Simulation summary

Hf2ZnGa (Amm2); r2SCAN; Ga quadrupolar coupling magnitude 26.2 MHz; highest Ga NQR frequency 13.1 MHz
CaMg11Al (C2/m); r2SCAN; Al quadrupolar coupling magnitude 3.09 MHz; highest Al NQR frequency 0.917 MHz
VRuAs (P-62m); r2SCAN; Ru quadrupolar coupling magnitude 22.6 MHz; highest Ru NQR frequency 6.27 MHz
Ta5Nb2Mn (Pbam); r2SCAN; Mn quadrupolar coupling magnitude 15.8 MHz; highest Mn NQR frequency 4.45 MHz
BaCa2Ga (Cmcm); r2SCAN; Ca quadrupolar coupling magnitude 1.76 MHz; highest Ca NQR frequency 0.363 MHz; gallium electric field gradient (Vzz) -3.89 ×10²¹ V/m²; η of the EFG at Ga 0.78; Ga quadrupolar coupling magnitude 16.1 MHz; highest Ga NQR frequency 8.81 MHz
PdAu14Ga (Amm2); r2SCAN; Ga quadrupolar coupling magnitude 8.72 MHz; highest Ga NQR frequency 4.73 MHz
Ca2Cu3O4Br2 (I4/mmm); r2SCAN+U; O quadrupolar coupling magnitude 4.22 MHz; highest O NQR frequency 1.13 MHz; bromine electric field gradient (Vzz) 0.99 ×10²¹ V/m²; η of the EFG at Br 0.00; Br quadrupolar coupling magnitude 7.38 MHz; highest Br NQR frequency 3.69 MHz
KMnGeF5 (C2/c); r2SCAN+U; Mn quadrupolar coupling magnitude 30.9 MHz; highest Mn NQR frequency 8.74 MHz; germanium electric field gradient (Vzz) -10.1 ×10²¹ V/m²; η of the EFG at Ge 0.38; Ge quadrupolar coupling magnitude 48.1 MHz; highest Ge NQR frequency 7.92 MHz
Cu2MgF8 (P21/c); r2SCAN; Mg quadrupolar coupling magnitude 3.04 MHz; highest Mg NQR frequency 0.913 MHz
Hf2TiTaN (P4/mmm); r2SCAN; Ti quadrupolar coupling magnitude 45.0 MHz; highest Ti NQR frequency 9.64 MHz; tantalum electric field gradient (Vzz) 4.06 ×10²¹ V/m²; η of the EFG at Ta 0.00; Ta quadrupolar coupling magnitude 311 MHz; highest Ta NQR frequency 66.6 MHz
Ti4NiBi2 (I4/mcm); r2SCAN; Ni quadrupolar coupling magnitude 8.12 MHz; highest Ni NQR frequency 4.06 MHz; bismuth electric field gradient (Vzz) -4.97 ×10²¹ V/m²; η of the EFG at Bi 0.00; Bi quadrupolar coupling magnitude 50.7 MHz; highest Bi NQR frequency 8.45 MHz
Mn2Pd6B (P4/mmm); r2SCAN; B quadrupolar coupling magnitude 0.302 MHz; highest B NQR frequency 0.151 MHz